Computed values

## titanium molybdenum nitride (TiMoN2) in #156
DFT (PBE) results
cell volume V (8 atoms): 79.63 Å³

## hafnium titanium germanide (HfTiGe2) in #59
DFT (PBE) results
volume of the conventional unit cell: 141.0 Å³
number of formula units Z: 2
volume per atom: 17.62 Å³

## In2Al2N3P in Pm
MACE-MPA-0 (machine-learned potential) results
conventional cell volume (Z = 1): 120.8 Å³

## magnesium molybdenum oxide (MgMo2O7) in #205
r2SCAN meta-GGA results
volume of the conventional unit cell: 712.8 Å³
number of formula units Z: 4
volume per atom: 17.82 Å³

## iridium selenide (Ir2Se3) in #60
MACE-MPA-0 (machine-learned potential) results
unit cell volume: 382.9 Å³
number of atoms in the cell: 20

## Ba-Co-Ga compound Ba2CoGa in #160
HSE06 hybrid DFT results
volume of the unit cell (hexagonal axes): 428.6 Å³
number of atoms in the cell: 12

## Hf-Cu compound HfCu3 in #221
HSE06 hybrid DFT results
volume of the conventional unit cell: 60.22 Å³
number of formula units Z: 1

## Ba-Hg compound BaHg5 in #191
r2SCAN meta-GGA results
conventional cell volume (Z = 1): 171.4 Å³
volume per atom: 28.56 Å³